r2SCAN+U gives Na$_3$Fe$_2$O$_6$ (C2) a volume per atom of 11 A^3/atom.
DFT (PBEsol) gives cadmium(II) sulfide (P6$_3$mc) (P = 1.5 GPa) a calculated band-gap energy of 1.1 eV. When CdS (phase not stated) at ambient pressure is measured, the band gap is 2.4 eV (direct, bulk).